Within r2SCAN+rVV10, matlockite-type bismuth oxybromide is found to have an energy above the convex hull of 0.0 meV per atom, an atomisation energy per atom of 3.59 eV per atom, a mass density of 8.08 g cm⁻³ and a formation enthalpy with spin-orbit coupling of -1.137 eV per atom. As measured, it has a density of 8.08 g/cm³ (288 K) and a formation enthalpy of -297 kJ/mol, or -1.03 eV/atom. Within DFT (r2SCAN), the calcium iridium oxide Ca2Ir2O7 in #227 is found to have a bare conduction-electron plasma energy E_p of 2.28 eV, a first (lowest) plasmon energy of 2.01 eV and a mean interband ε″ (800–2500 nm) of 20. Within DFT (r2SCAN), the cesium silver aluminum fluoride CsAg2AlF6 in #148 is found to have an energy above the convex hull of 45 meV per atom, an atomisation energy per atom of 4.15 eV per atom and a mass density of 5.00 g cm⁻³. MgHf3Fe8 intermetallic in #160 was studied in DFT (r2SCAN), where its elastic constant C11 equals 253 GPa, its elastic constant C12 equals 80.5 GPa, its elastic constant C13 equals 68.0 GPa, its elastic constant C33 equals 255 GPa, its elastic constant C44 equals 72.0 GPa and its elastic constant C14 equals -16.3 GPa. Within hybrid DFT (HSE06), Ta_Zn^0 in TaPd9Zn2 intermetallic in #123 (48-atom supercell) is found to have an average DOS within approximately ±0.4 eV of the Fermi level of 0.387 states/eV per atom. Within r2SCAN+SOC, VAs2 (vanadium diarsenide) in #12 (remark: The undoped crystal's own electrons and holes change the coefficient by 10 μV/K or more up to 10²¹ per cm³ at 300 K, up to 10²¹ at 600 K and up to 10²¹ at 900 K, and the second set's often at heavier doping and lower temperature too. Those values, of which some even have their sign reversed, hang on the overlap, and on giving electrons and holes the same relaxation time. r2SCAN can close a real gap. HSE06 gives these bands no gap) is found to have an intrinsic thermopower along the third most conductive direction at 300 K of 22 μV K⁻¹, an intrinsic thermopower along the third most conductive direction at 600 K of 35 μV K⁻¹ and an intrinsic thermopower along the third most conductive direction at 900 K of 46 μV K⁻¹. Within DFT (r2SCAN), the magnesium gallium chromium nitride Mg2GaCrN4 in #31 is found to have a hole eff. mass (c direction) of 2.1 m0, a m*_h,b of 8.1 m0 and a m_h* along a of 8.7 m0. GdSF (gadolinium fluorosulfide) in #129 was studied in DFT (r2SCAN), where its bulk modulus equals 111 GPa. Pb2Cs2Te2Se in #12 was studied in r2SCAN shifted to the HSE06 gap+SOC, where its calculated absorption onset energy minus bandgap equals 0.35 eV, its direct absorption edge (α = 10 μm⁻¹) equals 1.34 eV, its coefficient of direct absorption for 589 nm light equals 15 per μm and its η_max of an ideal 0.5 μm thick solar cell (direct transitions only) equals 19.4 %. the mercury cadmium sulfide HgCd4S5 in #160 (anion: S) was studied in r2SCAN+rVV10, where its ΔE_rxn for hydrolytic decomposition yielding H2S equals 0.49 eV per H₂O. Within DFT (PBEsol), the (110) face of NpCl4 (neptunium tetrachloride) in #141 (11.6 Å thin film) is found to have a largest atomic spin magnetic moment of 3.155 Bohr magnetons. AlGeP in P3m1 was studied in AFQMC on cohesion (with the RPA's size correction), where its E_coh (AFQMC) equals 4.18 eV per atom and its fraction of the cohesive energy due to electron correlation equals 41 %.